HSE06 hybrid DFT predicts that S vacancy in Mg4HgS5 (R3m) (site 3a at 0 0 0.95) (remark: further charges may be stable) has a (2+/0) CTL above the VBM of 0.73 eV, a (2+/0) CTL below the CBM of 1.56 eV, a (0/2-) CTL above the VBM of 2.09 eV and a (0/2-) CTL below the CBM of 0.20 eV. HSE06 hybrid DFT gives Cuᵢ in SiO₂ glass (avg. over sites) (remark: this method failed its lab check; a learned potential made the glass; HSE06 spreads holes too much in silica) a (2+/+) CTL above the VBM of 0.67 eV, a (2+/+) CTL below the CBM of 6.82 eV, a (+/0) CTL above the VBM of 5.37 eV, a (+/0) CTL below the CBM of 2.12 eV, a (0/-) CTL above the VBM of 5.83 eV and a (0/-) CTL below the CBM of 1.66 eV. DD-RSH-CAM predicts that Ca_Si in α-silicon nitride (P31c) (6c (0.08, 0.51, 0)) (remark: further charges may be stable) has a (-/2-) CTL above the VBM of 3.62 eV and a (-/2-) CTL below the CBM of 3.68 eV. HSE06 hybrid DFT gives S on N's site in CdCN2 (R-3m) a (+/-) CTL above the VBM of 2.24 eV and a (+/-) CTL below the CBM of 1.39 eV. HSE06 hybrid DFT gives Vac_O in Sn₃O₄ (tritin tetroxide) (P4₂/mbc) (Wyckoff position 8g (0.33, 0.83, 0.25)) (remark: further charges may be stable) a (2+/+) CTL above the VBM of 0.61 eV, a (2+/+) CTL below the CBM of 1.74 eV, a (+/0) CTL above the VBM of 0.67 eV, a (+/0) CTL below the CBM of 1.68 eV, a (0/-) CTL above the VBM of 2.03 eV and a (0/-) CTL below the CBM of 0.32 eV. r2SCAN with HSE06 band edges gives Cr_Be in BeSiAsP (I2₁2₁2₁) a (+/0) CTL above the VBM of 0.76 eV, a (+/0) CTL below the CBM of 0.77 eV, a (0/-) CTL above the VBM of 1.37 eV and a (0/-) CTL below the CBM of 0.16 eV. r2SCAN with HSE06 band edges predicts that Vac_Ca in antiperovskite Ca₃BiN has a (0/-) CTL above the VBM of 0.01 eV, a (0/-) CTL below the CBM of 1.04 eV, a (-/2-) CTL above the VBM of 0.03 eV and a (-/2-) CTL below the CBM of 1.03 eV. DD-RSH-CAM gives Na_B in Al₇BN₈ (Cm) a (+/0) CTL above the VBM of 1.37 eV, a (+/0) CTL below the CBM of 4.59 eV, a (0/2-) CTL above the VBM of 2.13 eV and a (0/2-) CTL below the CBM of 3.83 eV. PBE0 gives the N_O-Si_Zr complex in monoclinic zirconia (P2₁/c) (remark: N_O–Si_Zr(+4) has rearranged away from the named sites) a (4+/3+) CTL above the VBM of 1.67 eV. HSE06 hybrid DFT predicts that Asᵢ in leiteite (zinc metaarsenite) has a (3+/+) CTL above the VBM of 1.42 eV, a (3+/+) CTL below the CBM of 3.43 eV, a (+/-) CTL above the VBM of 2.76 eV and a (+/-) CTL below the CBM of 2.09 eV. HSE06 hybrid DFT gives C_O in Al₂MgO₄ glass (avg. over sites) (remark: this method failed its lab check; a learned potential made the glass) a (-/2-) CTL above the VBM of 3.97 eV, a (-/2-) CTL below the CBM of 1.21 eV, a (2+/0) CTL above the VBM of 2.79 eV, a (2+/0) CTL below the CBM of 2.38 eV, a (+/-) CTL above the VBM of 3.09 eV and a (+/-) CTL below the CBM of 2.08 eV. PBE0 predicts that Mg on Hf's site next to Ta on Hf's site in monoclinic HfO2 (P21/c) has a (-/2-) CTL above the VBM of 5.43 eV and a (2-/3-) CTL above the VBM of 6.03 eV. HSE06 hybrid DFT predicts that Sr on Cs's site in Cs2I4O11 (P21/c) (site 4e at 0.37 0.25 0.43) has a (+/-) CTL above the VBM of 2.63 eV and a (+/-) CTL below the CBM of 1.70 eV. HSE06 hybrid DFT gives Hᵢ in hexagonal dysprosium oxide (remark: 4f levels left out) a (+/-) CTL above the VBM of 3.44 eV and a (+/-) CTL below the CBM of 2.31 eV. HSE06 hybrid DFT gives Ca on Na's site in Na3AgO2 (Ibam) (site 4a at 0 0 0.25) a (+/0) CTL above the VBM of 2.08 eV and a (+/0) CTL below the CBM of 0.20 eV. r2SCAN with HSE06 band edges gives Sn_Mg in MgBeSn₂P₄ (I4̄) (remark: further charges may be stable) a (2+/+) CTL above the VBM of 1.48 eV, a (2+/+) CTL below the CBM of 0.40 eV, a (+/0) CTL above the VBM of 1.68 eV and a (+/0) CTL below the CBM of 0.20 eV. r2SCAN+rVV10 with HSE06 band edges gives Sn_In in AgIn₂PSe₂ (I4̄m2) a (+/0) CTL above the VBM of 0.85 eV and a (+/0) CTL below the CBM of 0.01 eV. DD-RSH-CAM predicts that Cl_S in Cu₁₀Te₄S₁₃ (Cm) (4b site (0.37, 0.37, 0.52)) (remark: further charges may be stable) has a (0/-) CTL above the VBM of 1.07 eV and a (0/-) CTL below the CBM of 0.41 eV. HSE06 hybrid DFT predicts that Sn_In in CuInHfS₄ (Imma) (remark: further charges may be stable) has a (+/-) CTL above the VBM of 1.25 eV and a (+/-) CTL below the CBM of 0.04 eV. HSE06 hybrid DFT predicts that C_O in Bi₂O₂(SO₄) (C2/c) (site (0.09, 0.36, 0.78), multiplicity 8, Wyckoff letter f) (remark: further charges may be stable) has a (4+/2-) CTL above the VBM of 2.32 eV and a (4+/2-) CTL below the CBM of 1.71 eV. DD-RSH-CAM predicts that Vac_Zn in ZnIn₂Te₃Se (P1) (remark: further charges may be stable) has a (-/2-) CTL above the VBM of 0.95 eV and a (-/2-) CTL below the CBM of 0.95 eV. r2SCAN with HSE06 band edges gives C on O's site in Y2Mo3O12 (P-421m) (site 4e at 0.37 0.87 0.69) (remark: further charges may be stable) a (3+/2+) CTL above the VBM of 2.09 eV, a (3+/2+) CTL below the CBM of 2.93 eV, a (2+/+) CTL above the VBM of 2.74 eV, a (2+/+) CTL below the CBM of 2.28 eV, a (+/-) CTL above the VBM of 3.36 eV and a (+/-) CTL below the CBM of 1.66 eV. HSE06 hybrid DFT predicts that Va_O in LiVO₂(TeO₃) (P2₁2₁2₁) (Wyck. 4a, frac. coords. 0.18 0.68 0.08) (remark: further charges may be stable) has a (2+/+) CTL above the VBM of 1.87 eV and a (2+/+) CTL below the CBM of 2.15 eV. HSE06 hybrid DFT gives Vac_Si in 4H-silicon carbide (remark: v_Si(-4) may not be converged; v_Si can rearrange into a lower defect) a (3-/4-) CTL above the VBM of 3.11 eV and a (3-/4-) CTL below the CBM of 0.03 eV.